Calculated properties

the bands' velocities (r2SCAN, with PBEsol's spin-orbit correction) predicts that the actinium germanide AcGe2 (I4_1/amd, No. 141) has an ω_p (r2SCAN + SOC correction, if any) of 3.61 eV.
the bands' velocities (r2SCAN, with PBEsol's spin-orbit correction) gives Lu3As2Se (Immm, No. 71) (spin-orbit: if heavy) an ω_p (r2SCAN + SOC correction, if any) of 4.53 eV.